Computed values

## Zn recoil in GaSb
VASP (LDA) results
return barrier: 0.0638 eV
relaxation volume ΔV per pair: -9.59 Å^3